First-principles data

Formula  Space group  Functional  Result
Zr-Co-Rh compound Zr6CoRh  I4/mmm, tetragonal  DFT-r2SCAN  nearest-neighbour Zr–Co distance 2.82 Å; nearest-neighbour Zr–Rh distance 2.82 Å; Zr–Zr nearest-neighbor distance 3.13 Å
CdZnF4  C2/c  DFT-r2SCAN  volume 12.3 A^3/atom